{"formula": "TiTaS3", "sg": "#11", "xc": "r²SCAN", "absorptive part of the interband relative permittivity at 3 eV": 7.8, "absorptive part of the interband relative permittivity at 5 eV": 7.2}
{"formula": "Ca2Pt3Al9", "sg": "#63", "xc": "r²SCAN", "unscreened plasma frequency [eV]": 3.10, "RMS Fermi velocity [×10⁵ m/s]": 6.32, "ρ_0 × λ [×10⁻¹⁶ Ω m²]": 34.4, "smallest principal plasma frequency [eV]": 2.09, "plasma frequency along the direction where it is highest [eV]": 3.56, "resistivity scaling figure of merit ρλ for the best axis [×10⁻¹⁶ Ω m²]": 26.4}
{"formula": "Ca5Al3", "sg": "#140", "xc": "r²SCAN", "closest Al–Al contact distance [Å]": 2.55, "closest Ca–Al contact distance [Å]": 3.23}
{"formula": "MgVRh", "sg": "#129", "xc": "r²SCAN", "per-atom electron population of the occupied V(3d) states": 3.9, "vanadium 3d band centre (filled states only, Fermi level at zero) [eV]": -2.40, "per-atom electron population of the occupied Rh(4d) states": 8.5, "rhodium 4d band centre (filled states only, Fermi level at zero) [eV]": -3.39}
{"formula": "Fr2RbCeCl6", "sg": "#225", "xc": "r2SCAN+U shifted to the HSE06 gap", "direct-transition absorption onset at α = 10 × 10⁴ cm⁻¹ [eV]": 7.69, "coefficient of direct absorption for 589 nm light [per μm]": 0.00, "η_max of an ideal 0.5 μm thick solar cell (direct transitions only) [%]": 0.0}
{"formula": "titanium(III) oxide chloride", "sg": "#59", "xc": "optB86b-vdW", "spin magnetic moment of Ti [Bohr magnetons]": 0.00}
{"formula": "Cm2Sb", "sg": "#139", "xc": "r2SCAN+rVV10", "Sb-site V_zz [×10²¹ V/m²]": -0.49, "EFG asymmetry parameter η at the Sb site": 0.00, "magnitude of C_Q(Sb) [MHz]": 6.42, "highest nuclear quadrupole resonance frequency of antimony [MHz]": 1.93}
{"formula": "Sc5Ge3", "sg": "#193", "case": "(10-11) slab, terminated by a half-occupied layer of Sc, with Ge, Sc, ScGe, Sc, Ge and 2 Sc beneath", "xc": "r²SCAN", "E_vac − E_F [eV]": 3.34}